Calculated properties

When BiUTe in #129 is calculated with r2SCAN, the energy of formation is -0.85 eV/atom.